Simulation summary

We ran r²SCAN on ordered Hf$_{0.5}$Zr$_{0.5}$N in P6$_{3}$/mmc, #194 (remark: without LO-TO splitting) and found that its highest zone-center phonon is 587 cm⁻¹.

We ran r²SCAN on Sc$_{2}$AlF$_{9}$ in P-3m1, #164 ((0001) in-plane biaxial strain of -2.4%) (remark: without LO-TO splitting) and found that its highest zone-center phonon is 724 cm⁻¹.